Compound, Symmetry, Theory, Remark, Result
Mo2Re2H3, #55, DFT (PBEsol), -, magnetic moment 0.00 μB/formula unit
CsGeBr3, Ama2, r2SCAN+rVV10, -, magnetic moment per formula unit 0.00 μB
Sn2MnTe4, #12, rev-vdW-DF2+SOC, other calculations of this phase find no net moment, total magnetic moment per formula unit 3.82 Bohr magnetons
Ni31Si12, #150, BEEF-vdW, -, net magnetic moment 0.00 μB per formula unit
L10 FePt, P4/mmm, PW91, -, total magnetic moment per formula unit 3.20 μB
La4NiS3, P2/c, DFT (r2SCAN), -, net moment per formula unit 0.00 μB
W4Fe2Ge, I4/mmm, DFT (r2SCAN), -, total magnetic moment 5.16 μB/formula unit
Li11Ti24N36, P2/m, DFT (r2SCAN), -, magnetic moment per formula unit 0.00 μB